Simulation summary

| compound | symmetry | case | functional | volume per atom [Å³ per atom] |
|---|---|---|---|---|
| half-Heusler TaCoSn | F$\bar{4}$3m | - | DFT (r2SCAN) | 17.3 |
| orthorhombic TaVPt$_6$ | Cmmm | - | hybrid DFT (HSE06) | 15.1 |
| Na2Pt2B | P4/mbm | - | DFT (r2SCAN) | 16.0 |
| hexagonal AgHF$_2$ | P6$_3$/mmc | +2.4% biaxial strain in the (0001) plane | MACE-MPA-0 (machine-learned potential) | 15.5 |